Cr (space group Im-3m) was studied in r2SCAN meta-GGA (remark: doubtful), where its cell volume V (2 atoms) equals 22.43 Å³ and its volume per atom equals 11.21 Å³. trigonal ZrTe2 (space group P-3m1) was studied in PBE+D3(BJ), where its unit-cell volume equals 85.14 Å³, its number of atoms in the cell equals 3 and its volume per atom equals 28.38 Å³. RaYCuCoO5 (space group P4/nmm) was studied in r²SCAN+U, where its volume of the conventional unit cell (18 atoms) equals 234.4 Å³ and its volume per atom equals 13.02 Å³. tetragonal Ta4V2FeRu (space group P4/mmm) was studied in SevenNet-0 (machine-learned potential), where its cell volume equals 248.3 Å³ and its number of formula units Z equals 2.